We ran DFT (r2SCAN) on K2MgZnF6 (space group P4/mmm) and found that its volume of the conventional unit cell is 129.4 Å³ and its number of formula units Z is 1.
We ran SevenNet-l3i5+D3(BJ) (machine-learned potential) on fergusonite yttrium tantalate (space group C2/c) and found that its volume of the conventional unit cell is 297.3 Å³ and its number of formula units Z is 4.
When NbZrSi2As2 (space group P4mm) is calculated with PET-OMat-S (machine-learned potential), the volume of the conventional unit cell (6 atoms) is 103.9 Å³ and the volume per atom is 17.32 Å³.
When Sn3SiC4 (space group P3m1) is calculated with DFT (PBEsol), the volume of the conventional unit cell (8 atoms) is 115.1 Å³ and the volume per atom is 14.39 Å³.
When tetragonal rutile vanadium dioxide is calculated with MACE-MPA-0 (machine-learned potential), the volume of the conventional unit cell is 62.05 Å³, the number of atoms in the cell is 6 and the volume per atom is 10.34 Å³.
When CaSn2Sb2 (space group P-3m1) is calculated with DFT (r2SCAN), the volume of the conventional unit cell (5 atoms) is 160.8 Å³ and the volume per atom is 32.16 Å³.
We ran optB88-vdW on IrSbTe (space group Pmn21) and found that its volume of the conventional unit cell (Z = 2) is 146.5 Å³.
When cubic antiperovskite Sr3GeO is calculated with DFT (PBEsol), the volume of the conventional unit cell is 124.9 Å³ and the number of atoms in the cell is 5.
We ran DFT-LDA on KInS2 (space group R3m) and found that its volume of the conventional unit cell (hexagonal axes) is 271.4 Å³, its number of atoms in the cell is 12 and its volume per atom is 22.62 Å³.
When rock-salt nickel oxide is calculated with DFT (r2SCAN), the volume of the conventional unit cell is 72.16 Å³ and the number of formula units Z is 4.
We ran DFT (r2SCAN) on La6RuGe2 (space group P-62m) and found that its volume of the conventional unit cell (9 atoms) is 256.8 Å³ and its volume per atom is 28.53 Å³.
We ran HSEsol on PrKSiS4 (space group P2_1) and found that its volume of the conventional unit cell is 354.3 Å³, its number of formula units Z is 2 and its volume per atom is 25.31 Å³.